According to MS2, Y3CuH4 (P4/mmm) has a unit cell volume of 112.2 Å³, a number of formula units Z of 1 and a volume per atom of 14.02 Å³.
At the MACE-MPA-0 (machine-learned potential) level, orthorhombic Y₃Sb₂P (Immm) shows a cell volume (12 atoms) of 329.4 Å³.
At the r2SCAN+rVV10 level, orthorhombic TiRb₂N₂ (Ibam) shows a cell volume (20 atoms) of 405.0 Å³.
At the SevenNet-l3i5 (machine-learned potential) level, monoclinic ordered Mg₀.₇₅Hg₀.₂₅F₂ (C2/m) shows a volume of the conventional unit cell of 305.1 Å³ and a number of atoms in the cell of 24.
According to PET-MAD-S 1.6 (machine-learned potential), Be2Cd2STe3 (Pmm2) has a unit cell volume of 208.2 Å³ and a number of formula units Z of 1.
At the mBEEF level, LiCu3 (R-3m) shows a cell volume V (hexagonal axes) of 137.7 Å³ and a number of atoms in the cell of 12.
At the PET-OMAD-S (machine-learned potential) level, BiGaF6 (R-3) shows a conventional cell volume (hexagonal axes, Z = 3) of 375.4 Å³.
At the r²SCAN level, orthorhombic RuNi₂Sc₆ (Immm) shows a volume of the conventional unit cell of 679.3 Å³ and a number of atoms in the cell of 36.
According to r²SCAN, Ra2LuNpO6 (Fm-3m) has a volume of the unit cell of 662.4 Å³ and a number of atoms in the cell of 40.
At the PBEsol level, monoclinic NiCoGeSi (P2₁/m) shows a conventional cell volume of 98.01 Å³, a number of formula units Z of 2 and a volume per atom of 12.25 Å³.
According to PET-OMAD-S (machine-learned potential), monoclinic Sn₂SiGe₃N₈ (Cm) has a unit cell volume (28 atoms) of 300.8 Å³.
According to r²SCAN, hexagonal AuKSe (P6₃/mmc) has a cell volume V of 163.3 Å³ and a number of atoms in the cell of 6.